Computed values

With PET-MAD-S 1.6 (machine-learned potential), we obtain for AsGa<sub>4</sub>N<sub>3</sub> (P3m1, trigonal) (+3% uniaxial strain along [1-100]) a strain energy per atom of 5.689 meV per atom and a tension-positive uniaxial stress of 4.480 GPa.

With r2SCAN, we obtain for NaYO2 (P63/mmc) (+2% uniaxial strain along [11-20], other dimensions held) a strain energy per atom of 3.882 meV per atom and a tension-positive uniaxial stress of 4.345 GPa.

Calculations on the Cr-Ir compound CrIr<sub>3</sub> (Pm-3m, cubic) (-0.75% biaxial strain in the (110) plane) with PET-OMat-S (machine-learned potential) yield a strain energy per atom of 3.421 meV per atom and a half-trace of the in-plane stress tensor (compression negative) of -5.317 GPa.

With r2SCAN, we obtain for S<sub>2</sub>Se<sub>2</sub>SnZr (P-4, tetragonal) (+2.4% biaxial strain in the (110) plane) a strain energy per atom of 2.795 meV per atom and a half-trace of the in-plane stress tensor (compression negative) of 0.639 GPa.

With r2SCAN, we obtain for Bi<sub>8</sub>O<sub>8</sub>STe<sub>3</sub> (P4/mmm, tetragonal) (+4.5% shear strain between [110] and [001]) a strain energy per atom of 1.516 meV per atom and a shear stress τ of 0.692 GPa.

Calculations on the hafnium cobalt nickel silicide HfCo<sub>2</sub>NiSi<sub>5</sub> (P3m1, trigonal) (+1.6% uniaxial strain along [0001], other dimensions held) with MACE-MPA-0 (machine-learned potential) yield a strain energy per atom of 2.972 meV per atom and a tension-positive uniaxial stress of 4.068 GPa.

With PET-OMAD-S (machine-learned potential), we obtain for the calcium tungsten nitride Ca<sub>2</sub>W<sub>2</sub>N<sub>5</sub> (C2/m, monoclinic) (+3% shear strain between [010] and [001]) a strain energy per atom of 2.581 meV per atom and a shear stress τ of 1.886 GPa.

With SevenNet-l3i5 (machine-learned potential), we obtain for Al<sub>2</sub>Ga<sub>2</sub>S<sub>5</sub>Se (C2, monoclinic) (+1.5% biaxial strain in the (001) plane) a strain energy per atom of 4.573 meV per atom and a half-trace of the in-plane stress tensor (compression negative) of 2.548 GPa.

With PET-MAD-S 1.6 (machine-learned potential), we obtain for BaSe2Mo2O11 (Cmc21) (+1.5% biaxial strain in the (010) plane) a strain energy per atom of 2.264 meV per atom and a half-trace of the in-plane stress tensor (compression negative) of 1.570 GPa.

Calculations on the magnesium zinc oxide Mg<sub>4</sub>ZnO<sub>5</sub> (R-3m, rhombohedral) (-1.6% biaxial strain in the (0001) plane) with PBEsol yield a strain energy per atom of 6.116 meV per atom and a half-trace of the in-plane stress tensor (compression negative) of -6.514 GPa.

Calculations on TiCu2Al (Fm-3m) (-1.5% uniaxial strain along [110]) with EAM (force field) yield a strain energy per atom of -2.450 meV per atom and a tension-positive uniaxial stress of 2.418 GPa.

With PBEsol, we obtain for Ga3NAs2 (I-4m2) (+0.8% biaxial strain in the (001) plane) a strain energy per atom of 1.027 meV per atom and a half-trace of the in-plane stress tensor (compression negative) of 1.132 GPa.

Calculations on the Ta-Cu-Al compound TaCu<sub>6</sub>Al<sub>5</sub> (Cmmm, orthorhombic) (+1.6% biaxial strain in the (001) plane) with PET-OMAD-S (machine-learned potential) yield a strain energy per atom of 2.277 meV per atom and a half-trace of the in-plane stress tensor (compression negative) of 1.768 GPa.

With PBEsol, we obtain for the lithium tin arsenide LiSnAs (R-3m, rhombohedral) (-3% biaxial strain in the (10-10) plane, other dimensions held) a strain energy per atom of 13.38 meV per atom and a half-trace of the in-plane stress tensor (compression negative) of -3.558 GPa.

Calculations on As<sub>5</sub>BGa<sub>2</sub>In<sub>2</sub> (I-4m2, tetragonal) (+4.5% uniaxial strain along [110], other dimensions held) with GAM yield a strain energy per atom of 12.47 meV per atom and a tension-positive uniaxial stress of 3.665 GPa.

Calculations on the lanthanum iron aluminum oxide La<sub>3</sub>FeAl<sub>2</sub>O<sub>9</sub> (Cmmm, orthorhombic) (-0.8% uniaxial strain along [010]) with PBEsol (remark: doubtful) yield a strain energy per atom of 0.668 meV per atom and a tension-positive uniaxial stress of -2.571 GPa.

Calculations on W5Mo7 (P2/m) (+1% biaxial strain in the (001) plane) with r2SCAN yield a strain energy per atom of 4.514 meV per atom and a half-trace of the in-plane stress tensor (compression negative) of 4.934 GPa.

Calculations on the Ta-V compound Ta<sub>5</sub>V (P4/mmm, tetragonal) (-3% uniaxial strain along [110]) with PET-OMat-S (machine-learned potential) yield a strain energy per atom of 4.868 meV per atom and a tension-positive uniaxial stress of -3.038 GPa.

Calculations on Cd3Hg2SSe4 (R3m) (+1% uniaxial strain along [0001]) with MS-PBEl yield a strain energy per atom of 0.452 meV per atom and a tension-positive uniaxial stress of 0.616 GPa.

With MEAM (force field), we obtain for the Mn-Co-Fe compound MnCoFe<sub>2</sub> (P4/mmm, tetragonal) (-0.75% uniaxial strain along [001]) a strain energy per atom of 0.239 meV per atom and a tension-positive uniaxial stress of -0.880 GPa.

Calculations on CSi (Imm2, orthorhombic) (+1.6% biaxial strain in the (100) plane, other dimensions held) with PBEsol yield a strain energy per atom of 9.274 meV per atom and a half-trace of the in-plane stress tensor (compression negative) of 8.361 GPa.

Calculations on AcCsSeTe (R3m, rhombohedral) (-1.6% uniaxial strain along [0001]) with PBEsol yield a strain energy per atom of 1.116 meV per atom and a tension-positive uniaxial stress of -0.543 GPa.

Calculations on the plutonium germanide PuGe<sub>2</sub> (C2/c, monoclinic) (+2.25% uniaxial strain along [001]) with MACE-MPA-0 (machine-learned potential) yield a strain energy per atom of 1.256 meV per atom and a tension-positive uniaxial stress of 0.716 GPa.

Calculations on the lead tin sulfide Pb<sub>4</sub>Sn<sub>3</sub>S<sub>7</sub> (Imm2, orthorhombic) (-3% uniaxial strain along [100]) with HSE12 yield a strain energy per atom of 7.839 meV per atom and a tension-positive uniaxial stress of -2.326 GPa.